Computed values

SnHfO3 (P21/m, #11) was studied in DFT (PBEsol), where its volume of the conventional unit cell (Z = 2) equals 142.6 Å³. Within vdW-DF2, Ti4PdCu (Cmmm, #65) is found to have a volume of the conventional unit cell of 201.5 Å³, a number of atoms in the cell of 12 and a volume per atom of 16.79 Å³. NpPt (Cmcm, #63) was studied in r2SCAN meta-GGA, where its cell volume (8 atoms) equals 186.2 Å³. Within BLYP, Zr3Si3N8 (R-3m, #166) is found to have a unit cell volume (hexagonal axes) of 480.3 Å³ and a number of formula units Z of 3. gamma-copper(I) chloride was studied in CHGNet 0.3.0+D3(BJ) (machine-learned potential), where its unit-cell volume equals 149.6 Å³ and its number of formula units Z equals 4. MnCo5Tl6 (Cmmm, #65) was studied in DFT (PBEsol), where its unit cell volume (24 atoms) equals 388.7 Å³. Within PET-OMat-S (machine-learned potential), Zr2TiC3 (Immm) is found to have a unit cell volume (Z = 2) of 146.0 Å³. NaCdF3 (R-3, #148) was studied in r2SCAN meta-GGA, where its unit-cell volume (hexagonal axes) equals 445.5 Å³, its number of formula units Z equals 6 and its volume per atom equals 14.85 Å³.